First-principles data

HSE06+SOC run on Li8SnO6 [R-3], electrons finished: Seebeck coefficient S at T = 900 K and doping concentration 1e+18 cm⁻³ = -572 uV/K, Seebeck coefficient S at T = 900 K and doping concentration 1e+19 cm⁻³ = -375 uV/K, Seebeck coefficient S at T = 900 K and doping concentration 1e+20 cm⁻³ = -188 uV/K
r²SCAN+SOC run on monoclinic Al10Si2O19 [Pm], conduction-band electrons finished: Seebeck coefficient S at T = 900 K and doping concentration 1e+18 cm⁻³ = -563 uV/K, Seebeck coefficient S at T = 900 K and doping concentration 1e+19 cm⁻³ = -365 uV/K, Seebeck coefficient S at T = 900 K and doping concentration 1e+20 cm⁻³ = -173 uV/K
r²SCAN+SOC run on trigonal ZrH2P2O6 [P-3], conduction-band electrons finished: Seebeck coefficient S at T = 900 K and doping concentration 1e+18 cm⁻³ = -758 uV/K, Seebeck coefficient S at T = 900 K and doping concentration 1e+19 cm⁻³ = -560 uV/K, Seebeck coefficient S at T = 900 K and doping concentration 1e+20 cm⁻³ = -365 uV/K, Seebeck coefficient S at T = 900 K and doping concentration 1e+21 cm⁻³ = -197 uV/K
HSE06+SOC run on monoclinic MgGe2O5 [C2/c], p-type conduction finished: Seebeck coefficient S at T = 900 K and doping concentration 1e+18 cm⁻³ = 830 uV/K, Seebeck coefficient S at T = 900 K and doping concentration 1e+19 cm⁻³ = 631 uV/K, Seebeck coefficient S at T = 900 K and doping concentration 1e+20 cm⁻³ = 433 uV/K, Seebeck coefficient S at T = 900 K and doping concentration 1e+21 cm⁻³ = 237 uV/K
r²SCAN+SOC run on orthorhombic CsN2H5 [Pnma], conduction-band electrons finished: Seebeck coefficient S at T = 900 K and doping concentration 1e+18 cm⁻³ = -529 uV/K, Seebeck coefficient S at T = 900 K and doping concentration 1e+19 cm⁻³ = -333 uV/K, Seebeck coefficient S at T = 900 K and doping concentration 1e+20 cm⁻³ = -152 uV/K
r²SCAN+SOC run on rhombohedral ordered Sn0.5Ge0.5Te [R3m], p-type conduction (remark: The undoped crystal's own electrons and holes change the coefficient by 10 μV/K or more up to 10¹⁹ per cm³ at 300 K, up to 10²⁰ at 600 K and up to 10²⁰ at 900 K, and the second set's often at heavier doping and lower temperature too. Those values, of which some even have their sign reversed, hang on the overlap, and on giving electrons and holes the same relaxation time. r2SCAN can close a real gap. HSE06 gives these bands a gap of 0.05 eV) finished: Seebeck coefficient S at T = 900 K and doping concentration 1e+18 cm⁻³ = -90 uV/K, Seebeck coefficient S at T = 900 K and doping concentration 1e+19 cm⁻³ = -83 uV/K, Seebeck coefficient S at T = 900 K and doping concentration 1e+21 cm⁻³ = 52 uV/K
HSE06+SOC run on orthorhombic ordered In0.5Ga0.5N [Pmc2_1], p-type conduction finished: Seebeck coefficient S at T = 900 K and doping concentration 1e+18 cm⁻³ = 726 uV/K, Seebeck coefficient S at T = 900 K and doping concentration 1e+19 cm⁻³ = 528 uV/K, Seebeck coefficient S at T = 900 K and doping concentration 1e+20 cm⁻³ = 336 uV/K, Seebeck coefficient S at T = 900 K and doping concentration 1e+21 cm⁻³ = 172 uV/K
r²SCAN+SOC run on monoclinic ordered In0.25Al0.75N [Cm], p-type conduction finished: Seebeck coefficient S at T = 900 K and doping concentration 1e+18 cm⁻³ = 760 uV/K, Seebeck coefficient S at T = 900 K and doping concentration 1e+19 cm⁻³ = 562 uV/K, Seebeck coefficient S at T = 900 K and doping concentration 1e+20 cm⁻³ = 365 uV/K, Seebeck coefficient S at T = 900 K and doping concentration 1e+21 cm⁻³ = 178 uV/K
HSE06+SOC run on rhombohedral Al4Zr2C5 [R-3m], p-type conduction finished: Seebeck coefficient S at T = 900 K and doping concentration 1e+18 cm⁻³ = -21 uV/K, Seebeck coefficient S at T = 900 K and doping concentration 1e+19 cm⁻³ = -21 uV/K, Seebeck coefficient S at T = 900 K and doping concentration 1e+20 cm⁻³ = -21 uV/K, Seebeck coefficient S at T = 900 K and doping concentration 1e+21 cm⁻³ = -10 uV/K
HSE06+SOC run on Na2CdSnS4 [I-4], electrons finished: Seebeck coefficient S at T = 900 K and doping concentration 1e+18 cm⁻³ = -492 uV/K, Seebeck coefficient S at T = 900 K and doping concentration 1e+19 cm⁻³ = -296 uV/K, Seebeck coefficient S at T = 900 K and doping concentration 1e+20 cm⁻³ = -125 uV/K
r²SCAN+SOC run on hexagonal CuLa3SiSe7 [P6_3], p-type conduction finished: Seebeck coefficient S at T = 900 K and doping concentration 1e+18 cm⁻³ = 698 uV/K, Seebeck coefficient S at T = 900 K and doping concentration 1e+19 cm⁻³ = 500 uV/K, Seebeck coefficient S at T = 900 K and doping concentration 1e+20 cm⁻³ = 304 uV/K, Seebeck coefficient S at T = 900 K and doping concentration 1e+21 cm⁻³ = 118 uV/K
r²SCAN+SOC run on BaPt2S3 [P41212], holes (remark: The undoped crystal's own electrons and holes change the coefficient by 10 μV/K or more up to 10¹⁸ per cm³ at 900 K, and the second set's often at heavier doping and lower temperature too. Those values hang on the gap, and on giving electrons and holes the same relaxation time. r2SCAN usually makes a gap too narrow) finished: Seebeck coefficient S at T = 900 K and doping concentration 1e+18 cm⁻³ = 636 uV/K, Seebeck coefficient S at T = 900 K and doping concentration 1e+19 cm⁻³ = 540 uV/K, Seebeck coefficient S at T = 900 K and doping concentration 1e+20 cm⁻³ = 347 uV/K, Seebeck coefficient S at T = 900 K and doping concentration 1e+21 cm⁻³ = 177 uV/K
HSE06+SOC run on BiAsO4 [I41/a], electrons finished: Seebeck coefficient S at T = 900 K and doping concentration 1e+18 cm⁻³ = -715 uV/K, Seebeck coefficient S at T = 900 K and doping concentration 1e+19 cm⁻³ = -517 uV/K, Seebeck coefficient S at T = 900 K and doping concentration 1e+20 cm⁻³ = -321 uV/K, Seebeck coefficient S at T = 900 K and doping concentration 1e+21 cm⁻³ = -139 uV/K
r²SCAN+SOC run on monoclinic ZrGeF6 [P2/c], conduction-band electrons (remark: The electrons are so heavy that they may hop rather than move in bands, which the calculation assumes) finished: Seebeck coefficient S at T = 900 K and doping concentration 1e+18 cm⁻³ = -813 uV/K, Seebeck coefficient S at T = 900 K and doping concentration 1e+19 cm⁻³ = -614 uV/K, Seebeck coefficient S at T = 900 K and doping concentration 1e+20 cm⁻³ = -416 uV/K, Seebeck coefficient S at T = 900 K and doping concentration 1e+21 cm⁻³ = -215 uV/K
r²SCAN+SOC run on monoclinic Al2InSb3 [Cc], conduction-band electrons finished: Seebeck coefficient S at T = 900 K and doping concentration 1e+18 cm⁻³ = -673 uV/K, Seebeck coefficient S at T = 900 K and doping concentration 1e+19 cm⁻³ = -481 uV/K, Seebeck coefficient S at T = 900 K and doping concentration 1e+20 cm⁻³ = -288 uV/K, Seebeck coefficient S at T = 900 K and doping concentration 1e+21 cm⁻³ = -123 uV/K
r²SCAN+SOC run on Sr2(CN2)F2 [P-3m1], electrons finished: Seebeck coefficient S at T = 900 K and doping concentration 1e+18 cm⁻³ = -579 uV/K, Seebeck coefficient S at T = 900 K and doping concentration 1e+19 cm⁻³ = -381 uV/K, Seebeck coefficient S at T = 900 K and doping concentration 1e+20 cm⁻³ = -194 uV/K, Seebeck coefficient S at T = 900 K and doping concentration 1e+21 cm⁻³ = -57 uV/K
r²SCAN+SOC run on Sc3IrC4 [Immm], holes (remark: The undoped crystal's own electrons and holes change the coefficient by 10 μV/K or more up to 10²¹ per cm³ at 300 K, up to 10²¹ at 600 K and up to 10²¹ at 900 K, and the second set's often at heavier doping and lower temperature too. Those values hang on the overlap, and on giving electrons and holes the same relaxation time. r2SCAN can close a real gap) finished: Seebeck coefficient S at T = 900 K and doping concentration 1e+18 cm⁻³ = 20 uV/K, Seebeck coefficient S at T = 900 K and doping concentration 1e+19 cm⁻³ = 20 uV/K, Seebeck coefficient S at T = 900 K and doping concentration 1e+20 cm⁻³ = 20 uV/K, Seebeck coefficient S at T = 900 K and doping concentration 1e+21 cm⁻³ = 18 uV/K
r²SCAN+SOC run on ScTaCo2Sb2 [Pmn21], holes (remark: The undoped crystal's own electrons and holes change the coefficient by 10 μV/K or more up to 10¹⁹ per cm³ at 900 K, and the second set's often at heavier doping and lower temperature too. Those values hang on the gap, and on giving electrons and holes the same relaxation time. HSE06 gives these bands a gap of 1.21 eV) finished: Seebeck coefficient S at T = 900 K and doping concentration 1e+18 cm⁻³ = 102 uV/K, Seebeck coefficient S at T = 900 K and doping concentration 1e+19 cm⁻³ = 512 uV/K, Seebeck coefficient S at T = 900 K and doping concentration 1e+20 cm⁻³ = 352 uV/K, Seebeck coefficient S at T = 900 K and doping concentration 1e+21 cm⁻³ = 187 uV/K
HSE06+SOC run on tetragonal Ga2GeS [I-42d], conduction-band electrons finished: Seebeck coefficient S at T = 900 K and doping concentration 1e+18 cm⁻³ = -418 uV/K, Seebeck coefficient S at T = 900 K and doping concentration 1e+19 cm⁻³ = -254 uV/K, Seebeck coefficient S at T = 900 K and doping concentration 1e+20 cm⁻³ = -183 uV/K
r²SCAN+SOC run on monoclinic TaAlO4 [C2/m], conduction-band electrons finished: Seebeck coefficient S at T = 900 K and doping concentration 1e+18 cm⁻³ = -746 uV/K, Seebeck coefficient S at T = 900 K and doping concentration 1e+19 cm⁻³ = -547 uV/K, Seebeck coefficient S at T = 900 K and doping concentration 1e+20 cm⁻³ = -350 uV/K, Seebeck coefficient S at T = 900 K and doping concentration 1e+21 cm⁻³ = -159 uV/K
r²SCAN+SOC run on Ba6TeSe2S3 [C2/m], holes finished: Seebeck coefficient S at T = 900 K and doping concentration 1e+18 cm⁻³ = 635 uV/K, Seebeck coefficient S at T = 900 K and doping concentration 1e+19 cm⁻³ = 438 uV/K, Seebeck coefficient S at T = 900 K and doping concentration 1e+20 cm⁻³ = 245 uV/K, Seebeck coefficient S at T = 900 K and doping concentration 1e+21 cm⁻³ = 97 uV/K
r²SCAN+SOC run on anti-NiAs-type RhB, p-type conduction (remark: The undoped crystal's own electrons and holes change the coefficient by 10 μV/K or more up to 10²¹ per cm³ at 300 K, up to 10²¹ at 600 K and up to 10²¹ at 900 K, and the second set's often at heavier doping and lower temperature too. Those values hang on the overlap, and on giving electrons and holes the same relaxation time. r2SCAN can close a real gap. HSE06 gives these bands no gap) finished: Seebeck coefficient S at T = 900 K and doping concentration 1e+18 cm⁻³ = 0 uV/K, Seebeck coefficient S at T = 900 K and doping concentration 1e+19 cm⁻³ = 0 uV/K, Seebeck coefficient S at T = 900 K and doping concentration 1e+20 cm⁻³ = 0 uV/K, Seebeck coefficient S at T = 900 K and doping concentration 1e+21 cm⁻³ = 0 uV/K
r²SCAN+SOC run on Bi3In5S12 [C2/m], electrons finished: Seebeck coefficient S at T = 900 K and doping concentration 1e+18 cm⁻³ = -682 uV/K, Seebeck coefficient S at T = 900 K and doping concentration 1e+19 cm⁻³ = -484 uV/K, Seebeck coefficient S at T = 900 K and doping concentration 1e+20 cm⁻³ = -288 uV/K, Seebeck coefficient S at T = 900 K and doping concentration 1e+21 cm⁻³ = -110 uV/K
HSE06+SOC run on tilasite (CaMgAsO4F), conduction-band electrons finished: Seebeck coefficient S at T = 900 K and doping concentration 1e+18 cm⁻³ = -541 uV/K, Seebeck coefficient S at T = 900 K and doping concentration 1e+19 cm⁻³ = -344 uV/K, Seebeck coefficient S at T = 900 K and doping concentration 1e+20 cm⁻³ = -162 uV/K